{"compound": "HfTiC2", "space_group": "Pmmn", "method": "rev-vdW-DF2", "unit cell volume (8 atoms) [Å³]": 89.65}
{"compound": "CdMgO3Zn", "space_group": "P3m1", "method": "r2SCAN", "unit cell volume [Å³]": 79.56, "number of atoms in the cell": 6, "volume per atom [Å³]": 13.26}
{"compound": "ClFLu2O2", "space_group": "P4/nmm", "method": "optB86b-vdW", "unit cell volume [Å³]": 172.2, "number of atoms in the cell": 12}
{"compound": "Au5Mg", "space_group": "P-62m", "method": "OFR2", "unit cell volume (6 atoms) [Å³]": 102.3, "volume per atom [Å³]": 17.04}
{"compound": "Ga3HgIr4", "space_group": "P4/mmm", "method": "PBEsol", "unit cell volume [Å³]": 116.4, "number of atoms in the cell": 8, "volume per atom [Å³]": 14.55}
{"compound": "Cs5Br2Cl3", "space_group": "C2/m", "method": "r2SCAN+rVV10", "unit cell volume [Å³]": 876.2, "number of formula units Z": 2}
{"compound": "PtTe5", "space_group": "P2/m", "method": "SevenNet-l3i5 (machine-learned potential)", "unit cell volume (Z = 1) [Å³]": 178.4}
{"compound": "Co3Ni2S8", "space_group": "P6_3mc", "method": "r2SCAN", "unit cell volume [Å³]": 388.2, "number of formula units Z": 2}